Computed values

r2SCAN predicts that Ni9ScGe2 [P4/mmm, #123] has an E_hull of 30 meV atom⁻¹, a cohesive energy of 4.75 eV/atom, a density of states at the Fermi level of 0.61 per eV per atom, a band value of the electronic specific heat coefficient of 17.2 mJ/(mol K²) and a D_calc of 8.67 g/cm^3. r2SCAN gives GaPd3La [Imma, #74] an E_hull of 83 meV atom⁻¹, a cohesive energy of 4.59 eV/atom, a density of states at the Fermi level of 0.42 per eV per atom, a band value of the electronic specific heat coefficient of 5.00 mJ/(mol K²) and a D_calc of 8.74 g/cm^3. r2SCAN+rVV10 predicts that Ag3CaTe3 [R-3, #148] has an E_hull of 71 meV atom⁻¹, a cohesive energy of 3.28 eV/atom, a density of states at the Fermi level of 0.48 per eV per atom, a band value of the electronic specific heat coefficient of 7.91 mJ/(mol K²), a D_calc of 6.46 g/cm^3 and a formation enthalpy with spin-orbit coupling of -0.532 eV/atom. r2SCAN gives MnCrNb2 [P4/mmm, #123] an E_hull of 102 meV atom⁻¹, a cohesive energy of 4.81 eV/atom, a density of states at the Fermi level of 0.46 per eV per atom, a band value of the electronic specific heat coefficient of 4.32 mJ/(mol K²) and a D_calc of 8.35 g/cm^3.